First-principles data

Q: What does PET-MAD-S 1.6 (machine-learned potential) give for RuCu3Al3 (space group R3m)?
A: The volume of the unit cell (hexagonal axes, Z = 3) is 282.4 Å³ and the volume per atom is 13.45 Å³.

Task: estimate the PBE result for zinc-blende GaN.
Answer: volume of the unit cell (Z = 4) 94.08 Å³

Q: What does r2SCAN give for Hg3ZnTe4 (space group R3m)?
A: The volume of the unit cell (hexagonal axes) is 809.5 Å³ and the number of formula units Z is 3.

Task: estimate the r2SCAN result for Sn2Zn2SrBa (space group P-3m1).
Answer: volume of the unit cell (6 atoms) 179.4 Å³

Q: What does rev-vdW-DF2 give for Ga4TeSeS2 (space group Cm)?
A: The volume of the unit cell (16 atoms) is 395.8 Å³.

Q: What does r2SCAN+rVV10 give for SnPtLa (space group P-6m2)?
A: The volume of the unit cell is 74.16 Å³ and the number of formula units Z is 1.

Q: What does SevenNet-l3i5 (machine-learned potential) give for ZrHfO4 (space group I41/a)?
A: The volume of the unit cell (24 atoms) is 276.4 Å³.

Q: What does r2SCAN give for RhNi2Y6 (space group Immm)?
A: The volume of the unit cell is 859.7 Å³, the number of formula units Z is 4 and the volume per atom is 23.88 Å³.